Computed values

In₄Al₄N₂As₅P [Cm]; r²SCAN; unit cell volume 686.7 Å³; number of formula units Z 2; volume per atom 21.46 Å³
GeO [Fm-3m]; PET-MAD-S 1.6 (machine-learned potential); cell volume V 107.2 Å³; number of atoms in the cell 8
KTiHf2O6 [C2/m]; MACE-MPA-0 (machine-learned potential); unit cell volume 306.2 Å³; number of atoms in the cell 20
silver indium ditelluride [P-4m2]; r²SCAN; cell volume 136.1 Å³; number of formula units Z 1; volume per atom 34.02 Å³
Ca3RhSb2 [Pnma]; r²SCAN+rVV10; unit-cell volume (Z = 4) 651.4 Å³
Na5GdO4 [Pmmn]; PBE+U; cell volume (Z = 2) 338.0 Å³
RhIrSnTe (rhodium iridium tin telluride) [Pmn2₁]; r²SCAN+rVV10; cell volume V (Z = 2) 149.9 Å³
MoSTe [F-43m]; PBEsol; unit cell volume 1043 Å³; number of formula units Z 16